First-principles data

Within r²SCAN+rVV10, P-4m2 AlInP2(112) [zincblende (110)] on I-42d ZnGeAs2(110), fit 2 (remark: not checked against measurements) is found to have a barrier height for holes going from the film to the substrate of -0.67 eV and a barrier height for electrons going from the substrate to the film of 0.54 eV.
BaUHfS₆ (P3̄1c, no. 163) was studied in r²SCAN shifted to the HSE06 gap with spin–orbit coupling, where its static index of refraction (electronic only) equals 2.49, its electronic contribution to the dielectric constant equals 6.18, its index of refraction at 589 nm equals 2.84, its Δn (long-wavelength limit) equals 0.185, its birefringence (λ = 589 nm) equals 0.303 and its energy at which direct absorption first reaches 1 per micrometre equals 2.17 eV.
Within r²SCAN+U, Li₂CaNiF₆ (R3, no. 146) is found to have a V_zz at the Ca nucleus of 1.59 ×10²¹ V/m², an EFG asymmetry (Ca) of 0.00, a Ca NQCC (absolute value) of 1.57 MHz, a highest Ca NQR frequency of 0.336 MHz, a V_zz at the Ni nucleus of 0.067 ×10²¹ V/m² and an EFG asymmetry (Ni) of 0.00.
Within hybrid DFT (HSE06), Rb₇H₅Cl (Cmcm, no. 63) is found to have a theoretical electronic band gap of 0.00 eV.
Within DFT (r2SCAN), Mg₄AgGa₃ (Pmma, no. 51) is found to have a ħω_p of 7.06 eV, an rms electron group velocity at E_F of 10.4 ×10⁵ m/s, a resistivity–mean free path product (ρλ) of 11.0 ×10⁻¹⁶ Ω m², an ω_p,min of 6.61 eV, an ω_p,max of 7.45 eV and a ρλ along the most favorable axis of 10.2 ×10⁻¹⁶ Ω m².
Within hybrid DFT (HSE06), TmCuW₂O₈ (P2/c, no. 13) (remark: 4f levels left out) is found to have a theoretical electronic band gap of 2.06 eV.
Within DFT (r2SCAN), interstitial C in SrNi4Sb2 (I4/mcm) is found to have an interstitial carbon binding energy of -1.78 eV, a change in cell volume induced by one extra carbon atom of 19.3 Å³ and a net cell magnetic moment change ΔM for one added C atom of 0.00 μB.
NbRh₃B (Pm3̄m, no. 221) was studied in DFT (r2SCAN), where its ρ_calc equals 10.12 g/cm3, its mean NN distance equals 2.206 Å, its a-axis lattice constant equals 4.075 Å and its average distance from the Nb site to its 12 nearest neighbors equals 2.881 Å.
Sr2Rh3IrSb4 (P-4m2) was studied in DFT (r2SCAN), where its DOS(E_F) equals 0.46 per eV per atom.
U2O3Cl4 (C2/m) was studied in r²SCAN+rVV10, where its highest spin moment in any atom-centred sphere equals 0.90 μB.
hilgardite-1A (Ca2B5O9Cl·H2O) (P1) was studied in DFT (r2SCAN), where its bulk elastic modulus equals 88 GPa.
Within mTASK, the point defect Pb_Ge (site 2 of 2) in Sr₂AuGe₃ (Fmmm, no. 69) (substitution level 1/12) is found to have a DOS within ~0.4 eV of E_F of 0.169 states/eV per atom.
YFe6Sn6 (P6/mmm) was studied in DFT (r2SCAN), where its small-sphere absorption in water over the 400–700 nm range equals 11 μm²/μm³ and its small-sphere absorption in water over the 700–1350 nm range equals 4.3 μm²/μm³.
TiGaGe (Cmcm, no. 63) was studied in isotropic Eliashberg theory in r²SCAN, where its T_c from the isotropic Eliashberg equations using r2SCAN with any SOC correction applied equals 0.4 K.
NaSr₃SiS₃ (Pban, no. 50) was studied in DFT (r2SCAN), where its bulk elastic modulus equals 43 GPa.
Within DFT (r2SCAN), YCmO₄ (R3̄m, no. 166) is found to have an ε_1 at 633 nm of 3.4 and an imaginary permittivity ε″ at 633 nm of 6.4.
Within r²SCAN+D3(BJ), HfSnS2Te2 (P-3m1) (+2% biaxial strain in the (0001) plane) is found to have a DOS within ~0.2 eV of E_F of 0.153 states/eV per atom and an average in-plane stress (σ_xx + σ_yy)/2 (tensile > 0) of 2.144 GPa.
Within DFT (r2SCAN), CaPd₅Si (P4/mmm, no. 123) is found to have a spectral extent of optical hyperbolicity of 0.00 eV and an interband ε_2 averaged over 800–2500 nm of 24.
Within DFT (r2SCAN), LaPt2Cu (R-3m) is found to have a DOS(E_F) of 0.43 per eV per atom.
Within DFT (r2SCAN), CeMn₄Al₈ (I4/mmm, no. 139) is found to have a ρλ along the worst axis of 36.0 ×10⁻¹⁶ Ω m².
Within DFT-PBEsol, HgGa4Bi4Te (R3m) is found to have a lowest zone-center optical phonon frequency (negative if imaginary) of 19.14 cm^-1.
Ca5SnS6 (C2/m) was studied in DFT (r2SCAN), where its one-dimensional r.m.s. amplitude of vibration of calcium atoms at 0 K equals 0.051 Å, its one-dimensional r.m.s. amplitude of vibration of tin atoms at 0 K equals 0.043 Å and its one-dimensional r.m.s. amplitude of vibration of sulfur atoms at 0 K equals 0.054 Å.
Within HSEsol, RuSi (F4̄3m, no. 216) (remark: without LO-TO splitting) is found to have a highest Γ-point phonon frequency of 420 cm^-1.
Within r²SCAN+rVV10, AuGeF₆ (P1̄, no. 2) is found to have a magnetic moment of 0.00 μB per atom.